Compound; Space group; Method; Remark; Static dielectric constant
MgGa2TiO6; R3, No. 146; r²SCAN; -; 17
SnGe3O8; Immm, No. 71; GGA-PBEsol; doubtful; 16